Simulation summary

At the PBEsol+D3(BJ) level, an atomically thin sheet of InGa3Se4 (remark: doubtful) shows a CBM depth below vacuum of 4.21 eV.

According to r²SCAN+rVV10 with HSE06 band edges, Ag vacancy in AgMg2AlTe4 in I-42m (remark: further charges may be stable) has a full width at half maximum of the emission band at 300 K for electron capture at charge 0 of 0.35 eV.

According to DFT-PBEsol, LiBa2CuSb2 in P-6m2, no. 187 (remark: doubtful: two programs disagree under PBEsol) has a κ_l,avg (300 K) of 2.378 W m-1 K-1, a lattice thermal conductivity perpendicular to the c axis at 300 K of 2.542 W m-1 K-1, a c-axis κ_lat at 300 K of 2.050 W m-1 K-1 and a lattice thermal conductivity (κ_xx + κ_yy + κ_zz)/3 at 300 K with one isotope per element of 2.412 W m-1 K-1.

At the DFT-r2SCAN level, Hf5GaSb3 in P63/mcm, no. 193 shows a hafnium phonon band centre of 115 cm⁻¹, a gallium phonon band centre of 195 cm⁻¹ and an antimony phonon band centre of 143 cm⁻¹.

According to DFT-r2SCAN, SrNi4Ga6 in P-6m2, no. 187 has a plasma energy of 4.88 eV, a root-mean-square Fermi velocity of 6.36 ×10⁵ m/s, a resistivity–mean free path product (ρλ) of 14.3 ×10⁻¹⁶ Ω m², a min. plasma freq. of 3.41 eV, a largest principal plasma frequency of 6.95 eV and a ρλ along the most favorable axis of 7.48 ×10⁻¹⁶ Ω m².

At the DFT-r2SCAN level, Ag2MgInS4 in I-4, no. 82 shows an EFG asymmetry parameter η at the S site of 0.95, an unsigned quadrupole coupling constant (QCC) of S of 9.37 MHz and a highest S NQR frequency of 5.34 MHz.

At the r²SCAN+rVV10 level, pyrochlore Ca2Nb2O7 (110) covered by cubic Laves phase ZrW2 (110) shows a shortest interatomic distance across the interface of 1.86 angstrom and an interface dipole potential of 0.63 eV.

According to HSE06 + SOC, conduction electrons in SrCaSn2O6 in Pmn21, no. 31 has a thermoelectric power (TEP) at 300 K with doping of 1e+18 per cubic centimetre of -364 uV/K, a thermoelectric power (TEP) at 300 K with doping of 1e+19 per cubic centimetre of -178 uV/K and a thermoelectric power (TEP) at 300 K with doping of 1e+20 per cubic centimetre of -52 uV/K.